Crystal, Symmetry, Method, Result
cesium potassium tungsten sulfide (CsKWS₄), P2₁/m, r²SCAN+rVV10, Cs 5p orbital occupancy per atom 6.0; barycentre of the filled part of the Cs 5p band referenced to the valence band edge Ev -7.29 eV; K 3p orbital occupancy per atom 6.0; barycentre of the filled part of the K 3p band referenced to the valence band edge Ev -12.78 eV; W 5d orbital occupancy per atom 4.6; S 3p orbital occupancy per atom 4.7
Ag₃Ga₃Se₈Si, P4̄, r²SCAN+rVV10, Se 4p orbital occupancy per atom 4.6; barycentre of the filled part of the Se 4p band referenced to the valence band edge Ev -2.77 eV
Pd₃AgZn₁₂ intermetallic, P4/mmm, r²SCAN, Pd 4d orbital occupancy per atom 9.6; mean energy of the filled palladium 4d states measured from the Fermi level -3.60 eV; Ag 4d orbital occupancy per atom 9.8; mean energy of the filled silver 4d states measured from the Fermi level -5.73 eV; Zn 3d orbital occupancy per atom 10; mean energy of the filled zinc 3d states measured from the Fermi level -7.85 eV
Sc₆NiCu intermetallic, I4/mmm, r²SCAN, Sc 3d orbital occupancy per atom 1.9; mean energy of the filled scandium 3d states measured from the Fermi level -1.25 eV; Ni 3d orbital occupancy per atom 8.9; mean energy of the filled nickel 3d states measured from the Fermi level -2.10 eV; Cu 3d orbital occupancy per atom 9.7; mean energy of the filled copper 3d states measured from the Fermi level -3.54 eV
V₂WIr₃ intermetallic, P4/mmm, r²SCAN, V 3d orbital occupancy per atom 3.8; mean energy of the filled vanadium 3d states measured from the Fermi level -2.08 eV; W 5d orbital occupancy per atom 4.9; mean energy of the filled tungsten 5d states measured from the Fermi level -3.37 eV; Ir 5d orbital occupancy per atom 7.9; mean energy of the filled iridium 5d states measured from the Fermi level -3.59 eV
thallium bismuth gallium iodide (Tl₂BiGaI₆), R3, r²SCAN+rVV10, Ga 4s orbital occupancy per atom 1.9; barycentre of the filled part of the Ga 4s band referenced to the valence band edge Ev -4.10 eV; Ga 4p orbital occupancy per atom 1.2; I 5p orbital occupancy per atom 5.2; barycentre of the filled part of the I 5p band referenced to the valence band edge Ev -2.49 eV
Hf₂FeAu intermetallic, P4/mmm, r²SCAN, Hf 5d orbital occupancy per atom 3.1; mean energy of the filled hafnium 5d states measured from the Fermi level -2.49 eV; Fe 3d orbital occupancy per atom 6.9; mean energy of the filled iron 3d states measured from the Fermi level -1.96 eV; Au 5d orbital occupancy per atom 9.5; mean energy of the filled gold 5d states measured from the Fermi level -5.47 eV
Nb2PtSe2S4, C2/m, r²SCAN+rVV10, Pt 5d orbital occupancy per atom 8.6; mean energy of the filled platinum 5d states measured from the Fermi level -3.56 eV; Nb 4d orbital occupancy per atom 3.9; Se 4p orbital occupancy per atom 4.2; mean energy of the filled selenium 4p states measured from the Fermi level -3.36 eV; S 3p orbital occupancy per atom 4.4